{"formula": "Sr3CaSb8", "sg": "Cm", "xc": "r2SCAN", "unit cell volume [Å³]": 764.6, "number of formula units Z": 2}
{"formula": "wurtzite Si0.5Ge0.5", "sg": "P6_3mc, #186", "xc": "revPBE", "volume of the unit cell (4 atoms) [Å³]": 89.75}
{"formula": "BaGd2Se4", "sg": "Pnma, #62", "xc": "r2SCAN+rVV10", "unit cell volume (28 atoms) [Å³]": 818.7}
{"formula": "KNa2", "sg": "P6_3/mmc, #194", "xc": "r2SCAN", "cell volume V (Z = 4) [Å³]": 592.6}
{"formula": "CdAlSiAs3", "sg": "P2_1, #4", "xc": "r2SCAN", "unit-cell volume (12 atoms) [Å³]": 283.6}
{"formula": "NaBeP", "sg": "P6_3/mmc, #194", "xc": "r2SCAN+rVV10", "cell volume [Å³]": 101.3, "number of formula units Z": 2}
{"formula": "WGeC2", "sg": "P3m1, #156", "xc": "PET-OMat-S (machine-learned potential)", "volume of the conventional unit cell (Z = 1) [Å³]": 51.15, "volume per atom [Å³]": 12.79}
{"formula": "cubic boron arsenide", "sg": "F-43m, #216", "xc": "PBE+D3(BJ)", "unit-cell volume [Å³]": 110.6, "number of atoms in the cell": 8, "volume per atom [Å³]": 13.83}
{"formula": "WMnRh2", "sg": "I4/mmm, #139", "xc": "r2SCAN", "cell volume V [Å³]": 112.8, "number of atoms in the cell": 8}
{"formula": "NbIr3", "sg": "R-3m, #166", "xc": "OFR2", "volume of the unit cell (hexagonal axes, Z = 3) [Å³]": 176.4}
{"formula": "LaYPd5Ga2", "sg": "P4/mmm, #123", "xc": "r2SCAN", "conventional cell volume (9 atoms) [Å³]": 166.5}
{"formula": "CdSb2O6", "sg": "P-31m, #162", "xc": "optB86b-vdW", "unit cell volume (Z = 1) [Å³]": 117.4}
{"formula": "Li4PtO4", "sg": "I4/m", "xc": "r2SCAN", "unit cell volume (Z = 2) [Å³]": 177.2}
{"formula": "(XeF2)8(PF5)(IF5)7", "sg": "I4, #79", "xc": "r2SCAN+rVV10", "unit cell volume [Å³]": 2364, "number of atoms in the cell": 144}
{"formula": "NaHgAs", "sg": "P2_1/m, #11", "xc": "r2SCAN+rVV10", "unit cell volume (Z = 2) [Å³]": 155.3}
{"formula": "TaRh2", "sg": "Cmmm", "xc": "SevenNet-0 (machine-learned potential)", "cell volume V [Å³]": 184.8, "number of formula units Z": 4}